First-principles data

At the r2SCAN+U+rVV10 level, Fe<sub>2</sub>IrBr<sub>8</sub> in Cm, no. 8 shows a volume of 29.0 Å³ per atom.
At the r2SCAN meta-GGA level, ScTi<sub>2</sub>Se<sub>4</sub> in C2/m, no. 12 shows a Curie Weiss temperature of 206 K.
According to MACE-MPA-0 (machine-learned potential), Ba<sub>2</sub>Y<sub>2</sub>LiAg<sub>3</sub> in I4mm, no. 107 (-0.5% uniaxial strain along [001]) has a lowest optical phonon at the zone centre (negative if imaginary) of 39.69 cm⁻¹.
According to HSE06+BSE, RbScMgBr6 in P312 has a binding energy of the lowest direct exciton of 1.713 eV, an energy of the lowest bright exciton of 3.171 eV and a refractive index at 589 nm with excitons of 1.929.
According to AM05, Co2NbSi2 in I4/mmm has a volume of 12.5 Å³ per atom.
At the r2SCAN meta-GGA level, YSc2N3 in Immm shows a strongest Raman line of 351 cm-1, a strongest Raman line percent of area of 51, a strongest Raman line efficiency of 300 ×10⁻⁹ per cm per sr, a total Raman efficiency of 580 ×10⁻⁹ per cm per sr and a mean electronic permittivity of 10.20.
At the r2SCAN meta-GGA level, α-TeO<sub>2</sub> (+1% biaxial strain in the (001) plane) shows an onset of strong absorption (10 per μm) of 3.753 eV, a reflectance at 589 nm of 16.87 %, a refractive index at 589 nm of 2.394, an extinction coefficient at 589 nm of 0.000, a refractive index at 193 nm of 1.881 and an extinction coefficient at 193 nm of 1.442. When unstrained TeO2 (P41212) is measured, the refractive index is 2.26 (at 633 nm).
At the r2SCAN+rVV10 shifted to the HSE06 gap level, C24H22ClNO3 in P1 shows an onset of direct absorption at 1 per μm of 3.60 eV, a computed onset above band gap of 0.03 eV, an onset of direct absorption at 10 per μm of 3.61 eV, a direct absorption at 589 nm of 0.00 per μm and an efficiency of an ideal solar cell 0.5 μm thick by direct absorption of 0.6 %.